Computed values

formula  space group  system  functional  remark  result
CsPdCl3  C2/m, no. 12  -  DFT-LDA  -  lowest optical phonon frequency at Γ (imaginary shown as negative) 32.10 cm^-1
In2Sn25S51  P3, no. 143  -  HSE06+D3  the magnetic order is undecided  maximum local magnetic moment 0.11 μB; μ_0M 0.01 T
WC-type niobium nitride  -  isolated Cu impurity  DFT (r2SCAN)  -  solution enthalpy ΔH_sol of copper 2.56 eV; ΔH_sol(Cu) at saturation 2.56 eV; Cu-induced volume change per dopant atom -2.3 Å^3; heat of solution at saturation minus that from the element 0.00 eV
single-layer InSe on a Ta(111) electrode  -  -  r2SCAN+rVV10 with HSE06 band edges  the sheet didn't stay whole; this method failed a lab check: a barrier's change between two contacts, against spectra  n-type Schottky barrier 1.103 eV; p-type Schottky barrier 1.309 eV
Pd5InSi  P4/mmm  -  DFT (r2SCAN)  -  volume-normalised absorption cross-section of a small spherical particle in water over 400–700 nm 17 μm²/μm³; volume-normalised absorption cross-section of a small spherical particle in water over 700–1350 nm 5.0 μm²/μm³
Y7CoS5  Cmcm  -  DFT (r2SCAN)  -  magnetization M 0.00 Bohr magnetons per atom
Nb5RuIr4  P4/mmm, no. 123  -  DFT (r2SCAN)  -  plasma frequency ω_p 6.69 eV; RMS Fermi velocity 5.66 ×10⁵ m/s; electrical resistivity times electron MFP 6.73 ×10⁻¹⁶ Ω m²; min. plasma freq. 5.41 eV; maximum plasma frequency 7.24 eV; ρ × λ (best axis) 5.71 ×10⁻¹⁶ Ω m²
Na4CdOF4  I4/mmm, no. 139  -  hybrid DFT (HSE06)  -  calculated minimum vertical gap between the valence and conduction bands 4.25 eV; calculated energy gap including spin-orbit interaction 2.16 eV
Ag2GaAlTe4  I-4, no. 82  N_Te, growth conditions giving the lowest defect formation energy  r2SCAN+rVV10 with HSE06 band edges  -  defect formation energy E^f for a mid-gap Fermi level 3.09 eV
Ni2Ga  P-3m1, no. 164  -  DFT (r2SCAN)  -  main component V_zz of the EFG tensor at Ga 3.65 ×10²¹ V/m²; electric field gradient asymmetry η at the gallium nucleus 0.00; absolute value of eQV_zz/h at the gallium nucleus 15.1 MHz; Ga NQR frequency ν_NQR (highest line) 7.54 MHz
Fm-3m TaN(100)/Fm-3m SrO(100) stack  -  -  r2SCAN+rVV10 with HSE06 band edges  this method failed a lab check: a barrier's change between two metals on one substrate  n-type Schottky barrier 0.826 eV; p-type Schottky barrier 3.95 eV
NaMgSb  P4/nmm, no. 129  -  DFT (r2SCAN)  -  formation energy per atom -0.66 eV atom⁻¹
CoHf6N4  Cmcm, no. 63  -  r2SCAN+rVV10  -  density ρ 13.53 g/cm³; formation energy ΔE_cp relative to the most competing phases 0 meV/atom; cohesive energy of the solid 7.42 eV atom⁻¹; DOS(E_F) 0.32 per eV per atom
SrAgVO4  P21/m, no. 11  -  DFT (r2SCAN)  -  pressure coefficient of the band gap dE_g/dP 31.6 meV/GPa; calculated volume deformation potential of the band gap a_V -1.06 eV; calculated derivative of the smallest direct gap with respect to ln V -1.06 eV; bulk modulus 33.4 GPa
C10H8CaO11Zn  P2/c, no. 13  -  hybrid DFT (HSE06)  -  calculated E_gap 4.00 eV
Si3N4  P63/m  C migration by the interstitial mechanism, β-phase, charge -2  DFT (r2SCAN)  -  [0 0 1] migration barrier 1.68 eV; upper bound for the barrier height of long-range 3-D migration 2.55 eV
Cs2PdF3Cl  Amm2, no. 38  -  AM05  -  calculated smallest valence-to-conduction band gap at the same k-point 1.732 eV
MgZrZnGa  Pmmm, no. 47  -  DFT (r2SCAN)  -  optical reflectivity R at 450 nm 48 %; optical reflectivity R at 550 nm 50 %; optical reflectivity R at 633 nm 49 %; optical reflectivity R at 650 nm 50 %
V3Se4Te2  P-6m2, no. 187  -  HSEsol  -  magnetization M 0.36 Bohr magnetons per atom
Pb3P6O6N8  P-3, no. 147  -  DFT (r2SCAN)  -  V/N 12.4 Å3/atom
C4H8ClLiO2  P212121  -  r2SCAN+rVV10  -  phonon free energy at 50 K 216 meV/atom; phonon free energy at 100 K 215 meV/atom; phonon free energy at 200 K 209 meV/atom; phonon free energy at 298 K 199 meV/atom; phonon free energy at 600 K 152 meV/atom; phonon free energy at 1000 K 53 meV/atom
Na3AgU2Te6  C2/m, no. 12  -  r2SCAN+rVV10  -  m_h* (4° from a) 3.6 m0; b-axis hole effective mass 5.4 m0; hole effective mass at 4° from the normal to the ab plane 31 m0
Pm-3m LaSn3(100) on Pnma IrSi(101)  -  -  r2SCAN+rVV10  -  work of separation W_sep 2.33 J m⁻²; shortest interatomic distance across the interface 2.78 Å; contact potential difference -1.76 eV
Lu3Ni6Si2  Im-3m  -  DFT (r2SCAN)  -  rms vibrational amplitude of lutetium along a single axis at T = 298 K 0.069 Å; rms vibrational amplitude of nickel along a single axis at T = 298 K 0.074 Å; rms vibrational amplitude of silicon along a single axis at T = 298 K 0.072 Å
Sc2NiPdC  P4/mmm, no. 123  -  DFT (r2SCAN)  -  optical dielectric constant (real part, 633 nm) -1.0; imaginary dielectric function ε_2(633 nm) 15
CaCoB4  Pbam, no. 55  -  DFT (r2SCAN)  -  minimum B–B interatomic distance 1.68 Å; shortest Co–B bond length 2.15 Å; shortest Ca–B bond length 2.57 Å
Ba2Cd(BO3)2  C2/m, no. 12  -  an estimate of Ce³⁺'s light (r2SCAN+U ΔSCF and a learned potential's force constants, scaled to measurement)  -  estimated photon energy of 5d → 4f emission from trivalent cerium 3.07 eV
Cu6Au  R-3m  -  DFT (r2SCAN)  -  volume-normalised absorption cross-section of a small spherical particle in water over 400–700 nm 28 μm²/μm³; volume-normalised absorption cross-section of a small spherical particle in water over 700–1350 nm 1.4 μm²/μm³
SrMg3Zn3  P63/m, no. 176  -  DFT (r2SCAN)  -  V/N 22.1 Å3/atom
TiZrV2N4  P3m1, no. 156  -  DFT (PBEsol)  -  single-crystal elastic constant C33 528.3 GPa; single-crystal elastic constant C44 109.9 GPa; Poisson's ratio ν_H in the Hill approximation 0.368
CaCu2GeS4  I-42m, no. 121  -  DFT (r2SCAN)  -  hole effective mass in the ab plane 1.2 m0; hole mass parallel to the c-axis 0.82 m0
CrTa2O5N  P1  -  r2SCAN+U  -  shear modulus μ 114 GPa; Young's modulus (Y) 294 GPa; Poisson's ratio 0.29; density ρ 8.33 g/cm³; bulk modulus 232 GPa; universal elastic anisotropy index 1.5